DFT results

formula	symmetry	theory	calculated band-gap energy [eV]
Hf7SnO16	P1	DFT-r2SCAN	3.97